First-principles data

Calculations on Ge<sub>2</sub>Si [C2/m] with r2SCAN meta-GGA yield a unit-cell volume (Z = 4) of 261.7 Å³ and a volume per atom of 21.81 Å³.